- 4H-SiC:Al ([Al] = 10^17.7 cm⁻³, growth temperature 1400 °C, anion share 0.9): VASP (PBEsol with hybrid band edges) log10 of the free hole concentration p in cm⁻³ 15.69, log10 of the compensating charge density in cm⁻³ 12.57, chemical potential excess over saturation -0.809 eV